DFT results

Calculations on V(OH)3 (Cc) with r²SCAN yield a cell volume of 210.8 Å³, a number of formula units Z of 4 and a volume per atom of 7.530 Å³.

Calculations on Cu₄InSb (F-43m, no. 216) with GGA-PBEsol yield a cell volume of 359.9 Å³ and a number of atoms in the cell of 24.

With r2SCAN+rVV10, we obtain for STa₅Ti (P4/nmm, no. 129) a cell volume of 243.2 Å³ and a number of atoms in the cell of 14.

With HSE06, we obtain for Mn₂OSe (I-42d, no. 122) (remark: not the ground state) a cell volume of 300.9 Å³ and a number of formula units Z of 4.

With r²SCAN, we obtain for Ca₇Sr (P-6m2, no. 187) a cell volume of 359.7 Å³ and a number of formula units Z of 1.

With r2SCAN+rVV10, we obtain for BiSe₂Ti (R-3m, no. 166) a cell volume (hexagonal axes, 12 atoms) of 291.1 Å³.

Calculations on dysprosium gallium garnet (DyGG) with revPBE+D3 yield a cell volume of 1878 Å³ and a number of atoms in the cell of 160.

Calculations on Al₃N₄Y (Pm, no. 6) with GGA-PBEsol yield a cell volume of 96.78 Å³, a number of atoms in the cell of 8 and a volume per atom of 12.10 Å³.

With r²SCAN, we obtain for B₂CeCs₂O₆ (R-3m, no. 166) a cell volume (hexagonal axes, Z = 3) of 554.7 Å³.

Calculations on Ru2Si (C2/m) with GGA-PBEsol yield a cell volume (12 atoms) of 154.0 Å³.

Calculations on Ge3As4 (P63) with r²SCAN yield a cell volume of 374.7 Å³, a number of atoms in the cell of 14 and a volume per atom of 26.77 Å³.

With vdW-DF-cx, we obtain for PdPt (Pmmn, no. 59) a cell volume (Z = 2) of 59.35 Å³.

With r²SCAN, we obtain for rock-salt titanium(IV) carbide (Fm-3m, no. 225) a cell volume of 81.05 Å³ and a number of atoms in the cell of 8.

Calculations on LaPtAsO (P4/nmm) with r²SCAN yield a cell volume (8 atoms) of 150.2 Å³.

Calculations on BaCaZn (P4/nmm, no. 129) with HSE06 yield a cell volume (6 atoms) of 226.0 Å³.

With r²SCAN, we obtain for Al₂C₂Cr (C2, no. 5) a cell volume (Z = 4) of 229.6 Å³.

Calculations on Ga₂Re (P6₃/mmc, no. 194) with PET-OMat-S (machine-learned potential) yield a cell volume of 99.16 Å³, a number of atoms in the cell of 6 and a volume per atom of 16.53 Å³.

Calculations on BaCdNaP (P4/nmm, no. 129) with PET-OMat-S (machine-learned potential) yield a cell volume of 240.1 Å³ and a number of formula units Z of 2.

With r²SCAN, we obtain for Fe₃Ga₂Re₃ (Pmmm, no. 47) a cell volume of 108.2 Å³ and a number of atoms in the cell of 8.

Calculations on rhombohedral elemental bismuth (R-3m, no. 166) with SevenNet-0 (machine-learned potential) yield a cell volume (hexagonal axes, 6 atoms) of 215.6 Å³.

With GGA-PBE, we obtain for AgAuB₄C₄ (P2/m, no. 10) a cell volume of 118.0 Å³ and a number of atoms in the cell of 10.

Calculations on BiSb (P63mc) with PET-OMat-S (machine-learned potential) yield a cell volume of 165.5 Å³, a number of atoms in the cell of 4 and a volume per atom of 41.37 Å³.

With LDA, we obtain for I₃InNa₂ (Immm, no. 71) a cell volume of 406.7 Å³, a number of atoms in the cell of 12 and a volume per atom of 33.90 Å³.

Calculations on zircon-type scandium orthovanadate (I4₁/amd, no. 141) with TM yield a cell volume (24 atoms) of 284.9 Å³.